formula & space group & theory & cell volume [Å³] & number of formula units Z \\
\hline
triclinic InHHfF$_{6}$ & P1 & HSE & 180.7 & 1 \\